Computed values

DFT-LDA predicts that Co4Ni5 [I4/mmm] has a total spin moment per formula unit of 9.33 μB.

MN15-L predicts that Mn4FeAl5 [P4/mmm] (remark: doubtful; other calculations of this phase find no net moment) has a magnetic moment per formula unit of 2.17 μB.

HSE predicts that KTl2AlF6 [Fm-3m] has a total spin moment of 0.00 μB per formula unit.

GGA-PBE gives Cs4NaGdTe4 [I-4] a total spin moment of 7.0 μB/formula unit.

r2SCAN+rVV10 gives Sr3Ni4As4 [Immm] a net magnetic moment of 0.00 μB/formula unit.

r²SCAN gives K2NaBP2 [Immm] a net moment per formula unit of 0.00 μB.

r²SCAN gives LaPtIn4 [Cmcm] a total magnetic moment of 0.00 μB/formula unit.

r²SCAN gives Ag2SnSe3 [Cc] a net magnetic moment of 0.00 μB per formula unit.